HSE06, of the electrons alone, at long wavelengths predicts that LiPa3O8 [Pm-3m] has a birefringence magnitude of 0.000 and an index of refraction of 2.202.

HSE06, of the electrons alone, at long wavelengths predicts that Bi$_{14}$O$_{24}$S [Cm] has a birefringence magnitude of 0.016 and an index of refraction of 2.128.

HSE06, of the electrons alone, at long wavelengths predicts that W$_{3}$Sb$_{2}$O$_{12}$ [P2$_{1}$/c] has a birefringence magnitude of 0.117 and an index of refraction of 1.972.